First-principles data

Within r2SCAN+rVV10, C6H6N4O3Pb (P-1) is found to have an elastic constant (C45) of 2.0 GPa, an elastic constant (C46) of 0.0 GPa and an elastic constant (C56) of -1.8 GPa.
Within r2SCAN, Zr5Co2Cu (I4/mcm) is found to have a nearest neighbours (Zr–Co) of 2.63 Å and a nearest neighbours (Zr–Cu) of 2.76 Å.
the BiVO4(010) (Pbcn)/Sb2Te3(0001) (R-3m) heterointerface was studied in r2SCAN+rVV10 with HSE06 band edges, where its valence offset (film less substrate) equals -2.99 eV and its conduction offset (film less substrate) equals 0.351 eV.
Within PBEsol, ZnGaHfN3 (Cc) is found to have a net magnetic moment of 0.00 μB per atom.
Within r2SCAN, ordered LaSn2.5Ge0.5 (I4mm) is found to have an elastic constant (C11) of 88.1 GPa, an elastic constant (C12) of 28.6 GPa, an elastic constant (C13) of 39.0 GPa, an elastic constant (C33) of 74.6 GPa, an elastic constant (C44) of 35.0 GPa and an elastic constant (C66) of 18.3 GPa.
MgPt4Zn2Ge (P4/mmm) was studied in r2SCAN, where its permittivity at 633 nm (ε1) equals -2.8 and its permittivity at 633 nm (ε2) equals 12.
Within r2SCAN+rVV10, P21/m HfTe3(10-1) on I-42d CuGaSe2(110) is found to have a shortest distance across of 2.57 Å and an interface dipole of -0.32 eV.
Within SevenNet-0 (machine-learned potential), Zr3Pt (Pm-3n) is found to have a bulk modulus of 122 GPa.